Simulation summary

PaCl5 in No. 15, (010)-oriented surface, terminated by Cl over 2 Cl
functional: r2SCAN+rVV10
tensile surface stress averaged over directions: -0.1 N/m

RbCuAmS3 in Cmcm
functional: r2SCAN+rVV10
nearest neighbours (Cu–S): 2.27 Å
nearest neighbours (Am–S): 2.69 Å
nearest neighbours (Rb–S): 3.31 Å

C22H32CuF2N4O6 in No. 2
functional: r2SCAN+rVV10
nearest neighbours (H–O): 1.00 Å
nearest neighbours (N–H): 1.02 Å
nearest neighbours (H–C): 1.08 Å
nearest neighbours (C–O): 1.26 Å
nearest neighbours (C–F): 1.35 Å
nearest neighbours (C–C): 1.38 Å

La2CuRuO6 in No. 2, Mössbauer hyperfine parameters of 99Ru
functional: r2SCAN
isomer shift against Ru metal (Ru): -0.22 mm/s
quadrupole coupling (Ru): 0.92 mm/s
field gradient Vzz (Ru): 11.8 ×10²¹ V/m²
field gradient's asymmetry (Ru): 0.23